Simulation summary

Formula, Space group, System, Theory, Result
Pb2MgUO6, P21/c, -, r2SCAN meta-GGA, average electron effective mass 11.00 m_e
monoclinic B2EuGa2O7, #5, -, r2SCAN meta-GGA, main component V_zz of the EFG tensor at Eu -15.5 ×10²¹ V/m²; electric field gradient asymmetry η at the europium nucleus 0.13; magnitude of C_Q(Eu) 339 MHz; position of the highest-frequency peak in the europium NQR spectrum 101 MHz; main component V_zz of the EFG tensor at Ga -8.42 ×10²¹ V/m²; electric field gradient asymmetry η at the gallium nucleus 0.28
tetragonal CaIrSn, #129, -, r2SCAN meta-GGA, cell volume per atom 23 Å³/atom
orthorhombic MgMn2O9P2, #62, -, r2SCAN+U, main component V_zz of the EFG tensor at Mg 0.75 ×10²¹ V/m²; electric field gradient asymmetry η at the magnesium nucleus 0.08; magnitude of C_Q(Mg) 3.62 MHz; position of the highest-frequency peak in the magnesium NQR spectrum 1.08 MHz
YHSe2, P21/m, -, vdW-DF2, average electron effective mass 1.45 m_e
orthorhombic O5PW, #33, -, r2SCAN+U, E_above_hull 6 meV atom⁻¹; density ρ 4.99 g cm⁻³
CuPS4, C2/c, -, r2SCAN and r2SCAN+rVV10, "ω_LO,max 631 cm-1"
C15 ZrFe2, Fd-3m, -, optB86b-vdW, elastic tensor component C33 237 GPa; elastic tensor component C44 82.8 GPa; elastic tensor component C66 82.8 GPa
triclinic C28H40O2, #2, -, r2SCAN+rVV10, elastic stiffness constant C11 18.1 GPa; elastic stiffness constant C12 12.3 GPa; elastic stiffness constant C13 4.5 GPa; elastic stiffness constant C22 21.0 GPa; elastic stiffness constant C23 2.0 GPa; elastic stiffness constant C33 22.6 GPa
triclinic BaCuGa, #2, -, r2SCAN+rVV10, avg. Bader charge (Ba) 0.94 e; avg. Bader charge (Cu) -0.42 e; avg. Bader charge (Ga) -0.52 e
Co2TaTe3, P21/m, -, r2SCAN+rVV10, net magnetization 0.0 μB/atom
Nb6IrSb, Pm-3, 121Sb Mössbauer spectrum, r2SCAN meta-GGA, δ(Sb) relative to InSb 3.09 mm/s; Mössbauer quadrupole coupling of antimony 0.00 mm/s
monoclinic Bi2S4Zn, #12, -, r2SCAN shifted to the HSE06 gap, refractive index n (λ → ∞) 3.17; ion-clamped dielectric constant 10.0; refractive index at 589 nm 3.66; birefringence Δn at long wavelengths 0.299; 589 nm birefringence 0.407; optical absorption edge at 1 μm⁻¹ (direct transitions only) 2.29 eV
rhombohedral B3NSc3 (0001), #166, -, DFT (PBEsol), surface formation energy 1.4 J/m2
trigonal F9Mn2PbRb3, #164, -, HSE06 hybrid DFT, calculated direct gap E_g^dir 5.22 eV; calculated SOC-corrected band gap 4.45 eV
orthorhombic B4CrSc, #55, -, r2SCAN meta-GGA, magnitude of C_Q(Cr) 6.54 MHz; position of the highest-frequency peak in the chromium NQR spectrum 3.50 MHz